Calculations on Th3SeS2 (No. 164) with r2SCAN yield a cell volume (6 atoms) of 146.2 Å³ and a volume per atom of 24.36 Å³.
With r2SCAN, we obtain for Ni2Fe3Mn3Zr4 (No. 187) a volume of the conventional unit cell (Z = 1) of 184.6 Å³ and a volume per atom of 15.38 Å³.
With PBEsol, we obtain for Bi3Al2Ga3Sb2 (No. 5) a cell volume V (Z = 2) of 611.3 Å³.
Calculations on Co5FeTi7 (No. 8) with EAM (force field) (remark: doubtful: it relaxed to a cell whose proportions differ from the given one's by over 8%) yield a unit cell volume of 375.3 Å³, a number of formula units Z of 2 and a volume per atom of 14.43 Å³.
Calculations on Li2TeO4 (No. 91) with SCAN yield a volume of the conventional unit cell of 301.2 Å³ and a number of formula units Z of 4.
Calculations on AgCo(SO4)2 (P-1) with r2SCAN+U yield a unit cell volume (Z = 1) of 139.7 Å³ and a volume per atom of 11.64 Å³.
Calculations on Nb2O5 (No. 62) with r2SCAN yield a unit cell volume of 457.2 Å³ and a number of atoms in the cell of 28.
Calculations on NbHfPb2O6 (No. 123) with optB88-vdW yield a unit-cell volume (Z = 1) of 139.5 Å³.
With r2SCAN+rVV10, we obtain for AlInSe2 (No. 140) a volume of the unit cell of 401.3 Å³ and a number of atoms in the cell of 16.
With r2SCAN+U, we obtain for NiLa4O8 (No. 65) a unit cell volume (26 atoms) of 358.5 Å³.
With r2SCAN, we obtain for YIrCoSi2 (I-4m2) a cell volume V (Z = 2) of 155.0 Å³.
With rigid-ion Morse (force field), we obtain for SnTi2SiO8 (No. 47) a unit-cell volume of 123.8 Å³, a number of atoms in the cell of 12 and a volume per atom of 10.32 Å³.
With MACE-MPA-0+D3(BJ) (machine-learned potential), we obtain for Ga2ScN3 (No. 156) a unit cell volume (12 atoms) of 147.5 Å³.
Calculations on InV3 (No. 223) with PBEsol yield a unit cell volume (Z = 2) of 118.0 Å³.
With LDA, we obtain for stannite Cu2CdSnSe4 (I-42m) a unit-cell volume of 374.4 Å³, a number of atoms in the cell of 16 and a volume per atom of 23.40 Å³.
Calculations on NiIrGa (P3m1) with r2SCAN yield a volume of the conventional unit cell (Z = 2) of 77.04 Å³ and a volume per atom of 12.84 Å³.